r²SCAN with spin–orbit coupling predicts that MnCrS4 in C2/m has a spin-only saturation magnetization μ₀M_s of 0.57 T.

r²SCAN with spin–orbit coupling predicts that LiGdCr₂O₈ in No. 119 has a spin-only saturation magnetization μ₀M_s of 0.52 T.

r²SCAN with spin–orbit coupling gives Cs₂KFeF₆ double perovskite a spin-only saturation magnetization μ₀M_s of 0.32 T.

r²SCAN with spin–orbit coupling gives Co₂Pt in No. 12 a spin-only saturation magnetization μ₀M_s of 1.35 T.

r²SCAN with spin–orbit coupling predicts that Fe₂Co₃Zn in No. 65 has a spin-only saturation magnetization μ₀M_s of 1.80 T.

r²SCAN with spin–orbit coupling predicts that FePdAgAu in No. 99 has a spin-only saturation magnetization μ₀M_s of 0.65 T.

r²SCAN with spin–orbit coupling predicts that FeCo2Pt9 in P4/mmm has a spin-only saturation magnetization μ₀M_s of 0.74 T.

r²SCAN with spin–orbit coupling predicts that WMoNi14 in P4/mmm has a spin-only saturation magnetization μ₀M_s of 0.21 T.

r²SCAN with spin–orbit coupling gives CsRbMnF6 in F-43m a spin-only saturation magnetization μ₀M_s of 0.21 T.

r²SCAN with spin–orbit coupling predicts that Fe₂Ni₈Al in No. 12 has a spin-only saturation magnetization μ₀M_s of 0.99 T.

r²SCAN with spin–orbit coupling predicts that Y₂Fe₁₂Co₅ in No. 166 has a spin-only saturation magnetization μ₀M_s of 1.80 T.

r²SCAN with spin–orbit coupling predicts that Fr₂CuMnCl₆ in No. 139 has a spin-only saturation magnetization μ₀M_s of 0.18 T.